{"formula": "double perovskite Ca2InOsO6", "xc": "DFT (r2SCAN)", "formation energy [eV per atom]": -2.2}
{"formula": "hexagonal SrAu3Bi3", "sg": "P63/m, No. 176", "xc": "r2SCAN+rVV10", "formation energy [eV per atom]": -0.4}
{"formula": "tetragonal Ti4N5", "sg": "I4/m, No. 87", "xc": "DFT (r2SCAN)", "formation energy [eV per atom]": -1.7}
{"formula": "monoclinic Ca2ZnGa6", "sg": "C2/m, No. 12", "xc": "DFT (r2SCAN)", "formation energy [eV per atom]": -0.3}
{"formula": "rhombohedral NaBiSe2", "sg": "R-3m, No. 166", "xc": "DFT (r2SCAN)", "formation energy [eV per atom]": -0.9}
{"formula": "LiRuF4", "sg": "P21/c", "xc": "DFT (r2SCAN)", "formation energy [eV per atom]": -2.3}
{"formula": "tetragonal LaAu6Si2", "sg": "P4/mmm, No. 123", "xc": "DFT (r2SCAN)", "formation energy [eV per atom]": -0.4}
{"formula": "triclinic C17H15BrN2O2", "sg": "P-1, No. 2", "xc": "r2SCAN+rVV10", "formation energy [eV per atom]": -0.1}
{"formula": "orthorhombic BaGd2Se4", "sg": "Pnma, No. 62", "xc": "DFT (r2SCAN)", "formation energy [eV per atom]": -2.3}
{"formula": "monoclinic MgMn2I6", "sg": "C2/m, No. 12", "xc": "r2SCAN+U+rVV10", "formation energy [eV per atom]": -1.0}
{"formula": "trigonal InAl5P3As3", "sg": "P3m1, No. 156", "xc": "PET-OMAD-S (machine-learned potential)", "formation energy [eV per atom]": -0.3}
{"formula": "monoclinic Li3V(HPO4)(PO4)(OH)", "sg": "C2/m, No. 12", "xc": "r2SCAN+U", "formation energy [eV per atom]": -2.3}
{"formula": "trigonal Ni2Cr2Ge2O9", "sg": "P-3c1, No. 165", "xc": "hybrid DFT (HSE06)", "formation energy [eV per atom]": -1.8}
{"formula": "orthorhombic Ba2Pt2Zn", "sg": "Immm, No. 71", "xc": "r2SCAN+D3(BJ)-ATM", "formation energy [eV per atom]": -0.7}
{"formula": "tetragonal BaCoNiSb2", "sg": "I-4m2, No. 119", "xc": "DFT (LDA)", "remark": "doubtful: it includes the strain energy of another functional's geometry", "formation energy [eV per atom]": -0.4}
{"formula": "hexagonal CaPdAs", "sg": "P63/mmc, No. 194", "xc": "DFT (r2SCAN)", "formation energy [eV per atom]": -1.0}
{"formula": "tetragonal Ba2Ir3CuSb4", "sg": "P-4m2, No. 115", "xc": "DFT (r2SCAN)", "formation energy [eV per atom]": -0.6}
{"formula": "orthorhombic MnGa2Si3", "sg": "Pmm2, No. 25", "xc": "DFT (r2SCAN)", "formation energy [eV per atom]": -0.1}
{"formula": "hexagonal Nb4AgAlC2", "sg": "P-6m2, No. 187", "xc": "PET-OMat-S (machine-learned potential)", "formation energy [eV per atom]": -0.4}
{"formula": "Ca3ZnSi2", "sg": "Pnma", "xc": "DFT (r2SCAN)", "formation energy [eV per atom]": -0.5}
{"formula": "FrTl5I6", "sg": "C2/m", "xc": "r2SCAN+rVV10", "formation energy [eV per atom]": -0.9}
{"formula": "monoclinic NiRh4Ir2Pt2", "sg": "C2/m, No. 12", "xc": "DFT (r2SCAN)", "formation energy [eV per atom]": 0.0}
{"formula": "monoclinic ordered AuScSe0.5S1.5", "sg": "Cm, No. 8", "xc": "SCAN", "remark": "doubtful: it includes the strain energy of another functional's geometry", "formation energy [eV per atom]": -1.2}
{"formula": "tetragonal La2MgS4", "sg": "I-42d, No. 122", "xc": "DFT (r2SCAN)", "formation energy [eV per atom]": -2.2}